Computed values

We ran DFT-r2SCAN on the orthorhombic intermetallic Fe₅PdGa₆ (112) surface in Immm, No. 71 and found that its surface energy σ is 1.3 J/m^2. When the tetragonal barium strontium indium oxide Ba₂SrIn₂O₆ (101) surface in I4/mmm, No. 139 is calculated with DFT-r2SCAN, the surface energy σ is 0.8 J/m^2. We ran DFT-r2SCAN on the monoclinic nickel rhodium boride NiRhB (111) surface in C2/m, No. 12 (nonmagnetic calculation) and found that its surface energy σ is 2.2 J/m^2. When the rhombohedral dysprosium phosphide Dy₄P₃ (01-15) surface in R-3m, No. 166 is calculated with DFT-r2SCAN, the surface energy σ is 1.0 J/m^2. When the tetragonal iron boride Fe₃B₂ (221) surface in P4/mbm, No. 127 is calculated with DFT-r2SCAN, the surface energy σ is 2.9 J/m^2. When the hexagonal intermetallic ThMnCo₄ (10-11) surface in P-6m2, No. 187 is calculated with DFT-r2SCAN, the surface energy σ is 2.0 J/m^2. We ran DFT-r2SCAN on the orthorhombic intermetallic PaZrCo (101) surface in Fddd, No. 70 (nonmagnetic calculation) and found that its surface energy σ is 1.7 J/m^2. When the tetragonal CuBiOSe (101) surface in P4/nmm, No. 129 (Bi-terminated, with CuO beneath) is calculated with DFT-r2SCAN, the surface energy σ is 0.5 J/m^2. When the orthorhombic AgBaP₃O₉ (001) surface in P2₁2₁2₁, No. 19 (O-terminated, with O and BaO beneath) is calculated with DFT-r2SCAN, the surface energy σ is 0.3 J/m^2. We ran r2SCAN+rVV10 on the tetragonal cadmium arsenide CdAs₂ (321) surface in I4₁22, No. 98 and found that its surface energy σ is 0.7 J/m^2. We ran DFT-r2SCAN on the hexagonal magnesium zirconium sulfide Mg₄ZrS₅ (10-11) surface in P6₃/mmc, No. 194 (remark: may be polar) and found that its surface energy σ is 1.1 J/m^2. When the rock-salt CeN (110) surface (CeN-terminated, with CeN beneath) is calculated with DFT-r2SCAN, the surface energy σ is 1.6 J/m^2.